{"formula": "UPtAl", "sg": "P-62m", "xc": "r2SCAN", "remark": "other calculations of this phase find no net moment", "net moment per formula unit [μB]": 2.38}
{"formula": "Ba2Cd3Bi4", "sg": "Cmce", "xc": "r²SCAN+rVV10", "magnetic moment [μB per formula unit]": 0.00}
{"formula": "C1 Ge3 Y5", "sg": "P63/mcm", "xc": "r2SCAN", "total magnetic moment [μB per formula unit]": 0.00}
{"formula": "CsRbAu", "sg": "C2/m", "xc": "r2SCAN", "magnetic moment [μB/formula unit]": 0.00}
{"formula": "Co1 Mn1 O5 Sr2", "sg": "Ima2", "xc": "PBE+U", "net magnetic moment [μB per formula unit]": 0.06}
{"formula": "Ce1 Co2 P2", "sg": "I4/mmm", "xc": "PBEsol+SOC", "remark": "other calculations of this phase find no net moment", "total magnetic moment per formula unit [μB]": 1.21}
{"formula": "Br7 Cs3 In2", "sg": "I4/mmm", "xc": "r2SCAN", "total magnetic moment [μB per formula unit]": 0.00}
{"formula": "TmAu3", "sg": "Pmmn", "xc": "r2SCAN", "remark": "4f moments left out", "magnetic moment [μB per formula unit]": 0.00}
{"formula": "Cr3 Si1 Zr2", "sg": "Cmcm", "xc": "r2SCAN", "magnetic moment [μB/formula unit]": 2.53}
{"formula": "PdBi2", "sg": "I4/mmm", "xc": "optB86b-vdW", "total spin moment per formula unit [μB]": 0.00}
{"formula": "N7 Na1 P4", "sg": "C2/c", "xc": "r²SCAN+rVV10", "total spin moment [μB/formula unit]": 0.00}
{"formula": "MgRuAl2", "sg": "Fm-3m", "xc": "r2SCAN", "net magnetic moment [μB per formula unit]": 0.00}
{"formula": "O6 Ra2 Ru1 Sr1", "sg": "Fm-3m", "xc": "r2SCAN", "total magnetic moment per formula unit [μB]": 0.00}
{"formula": "cesium manganese iodide (CsMnI3)", "sg": "Pm-3m", "xc": "PBEsol", "total magnetic moment [μB per formula unit]": 0.00}
{"formula": "C20H12N4NiS8", "sg": "P-1", "xc": "MS-PBEl", "remark": "other calculations of this phase find no net moment", "magnetic moment per formula unit [μB]": 0.94}
{"formula": "Zr3CrSi4C8", "sg": "P1", "xc": "TM", "remark": "another spin order may be lower", "total spin moment per formula unit [μB]": 1.19}